First-principles data

Q: What does DFT-r2SCAN give for LiLa(CO₃)₂ (C2/c)?
A: The ΔEf is -2.3 eV/atom.

Q: What does DFT-PBEsol give for InGa₂BP₄ (Pm)?
A: The ΔEf is -0.1 eV/atom.